Q: What does DFT-r2SCAN give for BiRhO3 in R3c?
A: The shear modulus is 58 GPa and the Young's modulus is 155 GPa.

Experimentally, Mn3B2O6 (Pnnm) has a density of 4.09 g/cm³ (jimboite, calculated from X-ray cell).
Q: What does r2SCAN+U give for orthorhombic Mn₃B₂O₆ in #58?
A: The shear modulus is 53.6 GPa, the Young's modulus is 142 GPa, the Poisson ratio is 0.32, the density is 4.07 g/cm³, the hydrostatic bulk modulus is 132 GPa and the universal anisotropy index is 0.33.

Q: What does DFT-PBEsol give for LiCa2Cu2 in Cmmm?
A: The shear modulus is 15 GPa and the Young's modulus is 40 GPa.

Task: estimate the DFT-r2SCAN result for tetragonal GaInCu₂Se₄ in #121.
Answer: shear modulus 27.3 GPa, Young's modulus 71.9 GPa, Poisson ratio 0.32, density 5.63 g/cm³, hydrostatic bulk modulus 65.9 GPa and universal anisotropy index 0.89